| formula | symmetry | system | expt. | method | remark | result |
|---|---|---|---|---|---|---|
| SnZrHf2Se8 | - | freestanding sheet, in-plane εxx = εyy = +1% | - | DFT-HSE06 | doubtful: the step to a band edge, which was taken from another method's bands, may not hold here | calculated electronic band gap 0.0 eV |
| TaUBiO6 | No. 7 | - | - | DFT-r2SCAN | - | ρ 9.87 g/cc; energy relative to competing phases 65 meV atom⁻¹; crystal binding energy relative to isolated atoms 6.43 eV per atom |
| CoGeO4 | Cmmm | - | - | DFT-r2SCAN | - | net spin moment 0.2 Bohr magnetons per atom |
| Cr2Tl3Cs3Te6 | No. 189 | - | - | DFT-r2SCAN | - | atomic volume 45 Å³/atom |
| Cr3MnNa3O8 | No. 166 | - | - | r2SCAN+U | - | ρ 4.21 g/cc; energy relative to competing phases -6 meV atom⁻¹ |
| CrMnF4 | No. 140 | - | - | DFT-r2SCAN | - | ρ 4.31 g/cc; energy relative to competing phases 35 meV atom⁻¹; crystal binding energy relative to isolated atoms 4.50 eV per atom |
| CuAc2RbSe4 | No. 63 | - | - | DFT-r2SCAN | - | formation enthalpy -1.8 eV per atom |
| InAgS2 | No. 166 | - | InAgS2 (chalcopyrite, I-42d): band gap = 1.9 eV | HSE06 with spin-orbit coupling | - | calculated electronic band gap 0.8 eV |
| ScTa3N4 | P63/mmc | - | - | DFT-PBE | - | bulk elastic modulus 305 GPa |
| GaBPSb | P3m1 | at 3 GPa | - | DFT-PBEsol | without LO-TO splitting | highest phonon wavenumber at q = 0 (without LO–TO splitting) 691 cm^-1 |
| Ga3Ag2 | No. 164 | - | - | PET-OMat-S (machine-learned potential) | - | formation enthalpy 0.0 eV per atom |
| InScLu2 | No. 123 | - | - | DFT-r2SCAN | - | ρ 8.36 g/cc; energy relative to competing phases 29 meV atom⁻¹; crystal binding energy relative to isolated atoms 4.08 eV per atom; DOS at the Fermi level 0.69 per eV per atom |